Crystal & Space group & Case & Method & Valence band maximum below the vacuum level [eV] \\
\hline
Co2Sn3Te3 & R-3 & (11-20) facet, terminated by Te over Sn3Te2, from the bulk band edges & HSE06 & 4.8 \\